First-principles data

crystal; symmetry; case; functional; remark; result; experimental value
AlCu; P6/mmm, no. 191; uniaxial strain ε = -2.4% along [1-100]; SevenNet-0 (machine-learned potential); -; lowest optical phonon at the zone centre (negative if imaginary) -98.76 cm⁻¹; -
TiCoCuZn; F-43m, no. 216; -; r²SCAN; -; "nearest neighbours (Co–Zn) 2.56 Å; nearest neighbours (Ti–Co) 2.56 Å; nearest neighbours (Ti–Cu) 2.56 Å"; -
InZrCu₄; F-43m, no. 216; -; PET-OMat-S (machine-learned potential); -; bulk modulus 121 GPa; -
BaLaAu₂Zn₂; P-3m1, no. 164; Ga_Zn center, doped with 25% gallium; AM05; -; density of states within about 0.4 eV of the Fermi level 0.708 states/eV per atom; -
IrIn₂; I4/mcm, no. 140; -; r²SCAN; -; bulk modulus 92 GPa; -
FeSi-type chromium monogermanide; -; +1.5% uniaxial deformation along [111], cell otherwise fixed; LDA; -; "density of states within about 0.2 eV of the Fermi level 0.937 states/eV per atom; spin polarisation near the Fermi level 37.99 %; largest spin moment on one atom 0.995 μB"; -
matlockite-type praseodymium oxychloride; -; -; r²SCAN; -; "electrons per atom (filled shells, Pr 5d) 1.2; band centre from the valence band top (filled shells, Pr 5d) -1.92 eV; electrons per atom (filled shells, O 2p) 4.8; band centre from the valence band top (filled shells, O 2p) -1.08 eV; electrons per atom (filled shells, Cl 3p) 5.5; band centre from the valence band top (filled shells, Cl 3p) -1.98 eV"; -
CeCo4B4-type YRh₄B₄; -; -; r²SCAN; -; "states at the Fermi level per eV per atom of its element (Y 4d) 0.59; states at the Fermi level per eV per atom of its element (Rh 4d) 0.55; states at the Fermi level per eV per atom of its element (B 2p) 0.27"; -
vertical Mo₀.₇₅W₀.₂₅Te₂/HfSe₂ heterostructure of monolayers; -; -; r²SCAN+rVV10; -; "binding energy 15.48 meV/Å²; spacing 3.676 Å; interface dipole -0.125 eV"; -
Ni4AuN; C2/c; -; r²SCAN; -; calculated band gap with spin-orbit coupling 0.00 eV; -
La₂Pd₄PtGe₃; P-4m2, no. 115; -; r²SCAN; -; "width of hyperbolic range 0.00 eV; mean interband ε2 from 800 to 2500 nm 34"; -
C10H2Ag4O8; P21/c; -; r²SCAN+rVV10; -; "electron mass (along b) 3.7 m_e; electron mass (at 12° from a) 4.0 m_e; electron mass (at 12° from the normal to the ab plane) 15 m_e"; -
Hf₂ZrNiRh₂Al₃; Amm2, no. 38; -; r²SCAN; -; "quadrupole coupling size (Zr) 20.7 MHz; highest NQR line (Zr) 6.00 MHz; field gradient Vzz (Ni) 2.88 ×10²¹ V/m²; field gradient's asymmetry (Ni) 0.19; quadrupole coupling size (Ni) 11.3 MHz; highest NQR line (Ni) 5.67 MHz"; -
CaFeSi2O6; C2/c; -; HSE06; -; "calculated least direct gap 3.63 eV; density 3.62 g/cm³; energy above competing phases 7 meV/atom"; density = 3.538 g/cm³ (hedenbergite)
TiNbZn2; P4/mmm; +1% uniaxial strain along [100]; HSE06; -; lowest optical phonon at the zone centre (negative if imaginary) 159.4 cm⁻¹; -
Cs₂KMn₂Cl₇; I4/mmm, no. 139; -; r²SCAN+U+rVV10; -; net moment 0.00 μB/atom; -
amorphous Al₀.₉Ti₀.₁O₁.₅₅ on 1L-WS₂; -; -; r²SCAN with hybrid band edges; "a learned potential made the glass; this method failed its lab check"; "electron barrier 1.70 eV; hole barrier 3.183 eV"; -
In₂Ga₅Sb₇; R3m, no. 160; -; PBEsol; -; lowest optical phonon at the zone centre (negative if imaginary) 22.82 cm⁻¹; -
K₃FeSe₃; P2₁/c, no. 14; -; r²SCAN+rVV10 shifted to the HSE06 gap; -; "calculated onset above band gap 0.03 eV; onset of direct absorption at 10 per μm 2.63 eV; direct absorption at 589 nm 0.00 per μm; efficiency of an ideal solar cell 0.5 μm thick by direct absorption 13.2 %"; -
Ag2ZnSnTeS3; Cm; at 300 K; r²SCAN+rVV10; -; "lattice thermal conductivity (a) 0.82 W/(m K); lattice thermal conductivity (b) 0.94 W/(m K); lattice thermal conductivity (c) 0.66 W/(m K)"; -
YIn₃Cl₆; P2₁/c, no. 14; -; r²SCAN+rVV10; -; "energy above hull 35 meV/atom; cohesive energy 3.68 eV/atom; density 3.60 g/cm³"; -
Ca₃Mg₇Zn₄; C2/m, no. 12; In_Mg center (3-fold site), 1-in-21 replacement; r²SCAN+D3(BJ); -; density of states within about 0.4 eV of the Fermi level 0.506 states/eV per atom; -
SrGa₂Si₂O₈ feldspar; -; F_O center, 8f site at (0.14, 0.46, 0.39), most favorable growth conditions for the defect; r²SCAN with HSE06 band edges; -; "formation energy with Fermi level at valence band top (charge +1) -2.22 eV; formation energy with Fermi level at valence band top (charge 0) 2.52 eV; formation energy with Fermi level at valence band top (charge -1) 6.71 eV"; -
La₂IrAu; R-3m, no. 166; -; r²SCAN; -; "wavelength (dip in reflectance) 490 nm; reflectance (dip in reflectance) 37 %"; -